Calculated properties

crystal; space group; theory; remark; result
Mo2WO6; P42/mnm; r2SCAN+U+rVV10; -; "cell volume 212.0 Å³; number of formula units Z 2"
Cs6OPo2; P-3m1; DFT (PBEsol); -; "conventional cell volume 383.1 Å³; number of atoms in the cell 9; volume per atom 42.57 Å³"
cubic PbCsF3; -; PET-OMAD-S (machine-learned potential); -; cell volume V (Z = 1) 111.6 Å³
Sn2SrSe4; Fdd2; LAK; it relaxed far from the starting structure; "conventional cell volume 7401 Å³; number of formula units Z 32"
GaB4P5; Cm; GFN1-xTB (tight binding); -; "volume of the unit cell 277.0 Å³; number of formula units Z 2; volume per atom 13.85 Å³"
β-ZrNCl; -; PET-MAD-S 1.6+D3(BJ) (machine-learned potential); -; "unit-cell volume (hexagonal axes, 18 atoms) 312.6 Å³; volume per atom 17.37 Å³"
GaSc3O; Pmmm; HSE03; -; "unit cell volume 84.41 Å³; number of formula units Z 1"
GaY4N5; Immm; DFT (r2SCAN); -; cell volume V (Z = 2) 274.9 Å³
NbYO4; P-4m2; SevenNet-l3i5 (machine-learned potential); -; unit-cell volume (Z = 1) 70.68 Å³
Cd4Pt2Ba; P42/mnm; DFT (PBE); -; conventional cell volume (Z = 2) 327.3 Å³
Mg7Si4O16H2; C2; DFT (r2SCAN); -; "unit cell volume 537.1 Å³; number of atoms in the cell 58"
NbO2Cl; Pnma; r2SCAN+D4; -; "unit cell volume 295.7 Å³; number of formula units Z 4; volume per atom 18.48 Å³"
In4Ga3P5Bi2; R3m; PET-MAD-S 1.6 (machine-learned potential); -; "cell volume (hexagonal axes) 916.3 Å³; number of formula units Z 3"
Mo2ReTi5; Pmm2; r2SCAN+SOC; -; "conventional cell volume 129.2 Å³; number of formula units Z 1"
SnNaN; P63mc; r2SCAN+rVV10; -; volume of the unit cell (Z = 2) 103.1 Å³
ZrTaIr2; Pm; DFT (r2SCAN); -; unit-cell volume (Z = 1) 69.09 Å³
ReMo5Al4N12; Amm2; DFT (r2SCAN); -; unit-cell volume (Z = 2) 425.5 Å³
GaAl2In3N6; P31m; DFT (PBEsol); -; "unit cell volume 156.7 Å³; number of atoms in the cell 12"
Mo2WSi; P42/mmc; vdW-DF-cx; -; volume of the unit cell (8 atoms) 116.6 Å³
TaSbS5; I4mm; DFT (PBE); -; "unit cell volume (14 atoms) 484.5 Å³; volume per atom 34.61 Å³"
CoP; Pnma; RPBE; -; "volume of the conventional unit cell 93.52 Å³; number of atoms in the cell 8"
C5H10N2O7P2; P-1; r2SCAN+D4; -; unit cell volume (Z = 2) 463.0 Å³
CdSiPBi; I212121; DFT (PBEsol); -; "unit cell volume 418.4 Å³; number of formula units Z 4; volume per atom 26.15 Å³"
Ga3YN4; Pca21; DFT (r2SCAN); -; unit-cell volume (Z = 8) 802.6 Å³
PbGeSSe; Pmn21; PET-OMAD-S (machine-learned potential); -; "unit cell volume 192.6 Å³; number of atoms in the cell 8"
7M-Ta2Ca2O7; -; r2SCAN+D4; -; volume of the unit cell (Z = 28) 3945 Å³
BiSbSTe2; R3m; PET-OMat-S+D3(BJ) (machine-learned potential); -; "conventional cell volume (hexagonal axes, 15 atoms) 449.8 Å³; volume per atom 29.99 Å³"
PtNiTe4; P2/m; HSE06+D3(BJ); -; "unit cell volume 132.4 Å³; number of atoms in the cell 6; volume per atom 22.07 Å³"
KOH; P21/c; vdW-DF3-opt2; -; "cell volume V 160.6 Å³; number of formula units Z 4; volume per atom 13.38 Å³"
Pd6Li2B; P4/mmm; DFT (r2SCAN); -; "unit-cell volume (Z = 1) 127.6 Å³; volume per atom 14.18 Å³"
ordered NaBiS1.5Te0.5; Cm; DFT (PBE); -; cell volume V (16 atoms) 426.5 Å³
AlZnNi4Zr2; P-3m1; DFT (PBEsol); -; "conventional cell volume 113.1 Å³; number of formula units Z 1"